Q: What does DFT-PBE give for Ba2ZrNbO6 (P4/mmm)?
A: The volume of the unit cell is 145.6 Å³ and the number of atoms in the cell is 10.

Task: estimate the DFT-r2SCAN result for TbMo2Fe10 (Immm).
Answer: volume of the unit cell 354.9 Å³, number of atoms in the cell 26 and volume per atom 13.65 Å³

Task: estimate the rVV10 result for TiPtS4 (C2/m).
Answer: volume of the unit cell (Z = 2) 237.2 Å³

Q: What does r²SCAN+rVV10 give for Bi2CrSbS6 (P21/m)?
A: The volume of the unit cell is 938.0 Å³ and the number of formula units Z is 4.

Q: What does DFT-PBE give for Co5B2P (I4/mcm)?
A: The volume of the unit cell is 292.8 Å³ and the number of atoms in the cell is 32.

Q: What does DFT-r2SCAN give for Ca3Pd3Al (Cmcm)?
A: The volume of the unit cell (Z = 4) is 625.2 Å³.

Task: estimate the PBE+U result for olivine-type NaGdGeO4.
Answer: volume of the unit cell (28 atoms) 413.0 Å³ and volume per atom 14.75 Å³

Task: estimate the HISS result for indium monoxide (InO) (I4/mmm).
Answer: volume of the unit cell (8 atoms) 142.3 Å³ and volume per atom 17.78 Å³

Q: What does DFT-PBEsol give for Ba2Ag4InPb3 (P-4m2)?
A: The volume of the unit cell (Z = 1) is 271.4 Å³.

Task: estimate the DFT-r2SCAN result for Y15FeO16(O2)8 (Cm).
Answer: volume of the unit cell 1215 Å³ and number of atoms in the cell 96

Q: What does DFT-PBE give for Ba2NiIrO6 (Fm-3m)?
A: The volume of the unit cell is 530.0 Å³ and the number of atoms in the cell is 40.

Task: estimate the DFT-HSE06 result for Zn2NH (Fddd).
Answer: volume of the unit cell (32 atoms) 333.4 Å³